Simulation summary

| compound | symmetry | case | functional | remark | result |
|---|---|---|---|---|---|
| Y₄O₅ | #12 | - | r²SCAN+rVV10 | - | heat of formation -3.59 eV/atom |
| Sr₃Fe₂RuO₉ | #123 | - | r²SCAN+U | - | plasma energy 1.71 eV; Fermi velocity vF (rms) 4.73 ×10⁵ m/s; product of resistivity and mean free path 79.9 ×10⁻¹⁶ Ω m²; minimum plasma frequency 0.16 eV; maximum plasma energy ħω_p 2.09 eV; ρ0λ along the best axis 53.4 ×10⁻¹⁶ Ω m² |
| TiNi₂Pd | #123 | - | DFT (r2SCAN) | - | average volume per atom 12.6 Å3/atom |
| ZnNi2WO6 | R3 | - | hybrid DFT (HSE06) | - | computed lowest direct bandgap 3.81 eV; computed band gap with SOC 3.65 eV |
| CaRhIn | #62 | - | DFT (r2SCAN) | - | G 24.5 GPa; Young modulus 66.5 GPa; Poisson coefficient 0.36; crystallographic density Dx 6.55 g/cm³; bulk modulus 76.1 GPa; universal anisotropy 0.60 |
| Ca2LaAg3 | Cmmm | - | DFT (r2SCAN) | - | average volume per atom 25.9 Å3/atom |
| Ca2Hg2Zn3S7 | Cm | - | DFT (r2SCAN) | - | electron band mass 0.23 m_e |
| monoclinic ZrO₂ | - | missing oxygen atom adjacent to a nitrogen-for-oxygen substitution | PBE0 | the host may rearrange around N_O–v_O(+7); N_O–v_O(+7) may not be converged; N_O–v_O(+6) may not be converged | transition level ε(7+/6+) measured from the VBM 1.01 eV |
| Y₅Co₂In₂ | #2 | - | DFT (r2SCAN) | - | Y 4d PDOS at EF (states/eV/Y atom) 0.49; Co 3d PDOS at EF (states/eV/Co atom) 0.45; In 5s PDOS at EF (states/eV/In atom) 0.021; In 5p PDOS at EF (states/eV/In atom) 0.33 |
| AlC₂ | #191 | keeping the AlB₂ lattice | HISS | - | ⟨vF⟩ 9.761 10⁵ m/s |
| AlBSF₄ | #42 | - | r²SCAN+rVV10 | - | crystallographic density Dx 2.41 g/cm³; E_compound − E_competing phases 107 meV per atom; E_coh per atom 5.20 eV/atom |
| SrLaPd₄Sn₂ | #187 | - | DFT (r2SCAN) | - | elastic constant C11 141 GPa; elastic constant C12 66.1 GPa; elastic constant C13 37.5 GPa; elastic constant C33 69.7 GPa; elastic constant C44 22.0 GPa |
| Ba(N3)2 | P21/m | Si on N's site, site 2e at 0.35 0.25 0.89 | r²SCAN with HSE06 band edges | - | transition level ε(3+/2+) measured from the VBM 1.19 eV; transition level ε(3+/2+) measured down from the CBM 3.90 eV; transition level ε(0/-) measured from the VBM 2.40 eV; transition level ε(0/-) measured down from the CBM 2.69 eV |
| Rb₂AgBi | #63 | - | r²SCAN+SOC | - | electron band mass 0.18 m_e |
| Ag2MgZr2F14 | C2/m | - | DFT (r2SCAN) | - | principal EFG component Vzz at the Zr site -2.22 ×10²¹ V/m²; asymmetry parameter η of the Zr EFG tensor 0.86; modulus of the zirconium nuclear quadrupole coupling e²Qq/h 9.44 MHz; highest NQR transition frequency for Zr 2.55 MHz |
| CaGa2O4 | P21/c | O vacancy, site 4e at 0.03 0.53 0.82 | DD-RSH-CAM | further charges may be stable | transition level ε(2+/0) measured from the VBM 4.13 eV; transition level ε(2+/0) measured down from the CBM 2.67 eV |